{"formula": "H3NNaO3P", "sg": "P6_3, No. 173", "case": "N interstitial", "xc": "r2SCAN with HSE06 band edges", "unpaired electron number in the q = +1 state": 0.00, "unpaired electron number in the q = 0 state": 1, "unpaired electron number in the q = -1 state": 0.00, "unpaired electron number in the q = -3 state": 0.00}
{"formula": "AsCaO6V", "sg": "P-31c, No. 163", "case": "vacant O site", "xc": "r2SCAN with HSE06 band edges", "remark": "further charges may be stable; By its imaginary polar vibration the perfect crystal would distort at 0 K, and these numbers are for the undistorted form", "unpaired electron number in the q = +2 state": 0.00, "unpaired electron number in the q = +1 state": 1}
{"formula": "BeLiP", "sg": "P4/nmm, No. 129", "case": "Be interstitial", "xc": "r2SCAN with HSE06 band edges", "remark": "further charges may be stable", "unpaired electron number in the q = +2 state": 0.00, "unpaired electron number in the q = -1 state": 1}
{"formula": "Ba2CaO6Pd3", "sg": "Fmmm, No. 69", "case": "vacant Ca site", "xc": "r2SCAN with HSE06 band edges", "remark": "further charges may be stable", "unpaired electron number in the q = -1 state": 1, "unpaired electron number in the q = -2 state": 0.00}
{"formula": "BaTe", "sg": "P6_3/mmc, No. 194", "case": "vacant Ba site", "xc": "r2SCAN+rVV10 with HSE06 band edges", "unpaired electron number in the q = +1 state": 1, "unpaired electron number in the q = -1 state": 1, "unpaired electron number in the q = -2 state": 0.00}
{"formula": "Ba2F2O9Ti4", "sg": "C2/m, No. 12", "case": "O antisite on the F site", "xc": "r2SCAN with HSE06 band edges", "remark": "further charges may be stable", "unpaired electron number in the q = +1 state": 2, "unpaired electron number in the q = 0 state": 1, "unpaired electron number in the q = -1 state": 0.00}
{"formula": "ordered AgGaSe0.5S1.5", "sg": "C2, No. 5", "case": "vacant S site, site 4c at 0.25 0.23 0.29", "xc": "r2SCAN with HSE06 band edges", "unpaired electron number in the q = +2 state": 0.00, "unpaired electron number in the q = 0 state": 0.00, "unpaired electron number in the q = -1 state": 1}
{"formula": "ordered AgGaSe1.5S0.5", "sg": "C2, No. 5", "case": "vacant Se site, site 4c at 0.24 0.24 0.27", "xc": "r2SCAN with HSE06 band edges", "unpaired electron number in the q = +2 state": 0.00, "unpaired electron number in the q = 0 state": 0.00, "unpaired electron number in the q = -1 state": 1}
{"formula": "tetragonal LaO4V", "sg": "I4_1/amd, No. 141", "case": "interstitial H atom", "xc": "r2SCAN with HSE06 band edges", "unpaired electron number in the q = +1 state": 0.00, "unpaired electron number in the q = 0 state": 1}
{"formula": "MgTe", "sg": "F-43m", "case": "interstitial Mg", "xc": "r2SCAN+rVV10 with HSE06 band edges", "remark": "further charges may be stable", "unpaired electron number in the q = +2 state": 0.00, "unpaired electron number in the q = +1 state": 1, "unpaired electron number in the q = 0 state": 0.00}
{"formula": "Cu2ZrTe3", "sg": "C2/m", "case": "interstitial H", "xc": "r2SCAN+rVV10 with HSE06 band edges", "unpaired electron number in the q = 0 state": 1, "unpaired electron number in the q = -1 state": 0.00}
{"formula": "sinoite (N2OSi2)", "case": "substitutional C impurity at the Si site", "xc": "r2SCAN with HSE06 band edges", "unpaired electron number in the q = +1 state": 1, "unpaired electron number in the q = 0 state": 0.00, "unpaired electron number in the q = -2 state": 0.00}
{"formula": "AgAuO2", "sg": "P2_1/c, No. 14", "case": "substitutional N impurity at the O site", "xc": "r2SCAN with HSE06 band edges", "unpaired electron number in the q = 0 state": 1, "unpaired electron number in the q = -1 state": 0.00}
{"formula": "Mg2O8Ti3", "sg": "P6_3mc, No. 186", "case": "interstitial H atom", "xc": "r2SCAN with HSE06 band edges", "remark": "further charges may be stable", "unpaired electron number in the q = +1 state": 0.00, "unpaired electron number in the q = 0 state": 1}
{"formula": "Mg4N4Ti", "sg": "P-1, No. 2", "case": "substitutional Li impurity at the Mg site, site 2i at 0.24 0.98 0.09", "xc": "r2SCAN with HSE06 band edges", "remark": "further charges may be stable", "unpaired electron number in the q = 0 state": 1, "unpaired electron number in the q = -1 state": 0.00}
{"formula": "rhombohedral BaO3Ti", "case": "substitutional Ta impurity at the Ti site", "xc": "r2SCAN with HSE06 band edges", "remark": "further charges may be stable", "unpaired electron number in the q = +1 state": 0.00, "unpaired electron number in the q = 0 state": 1}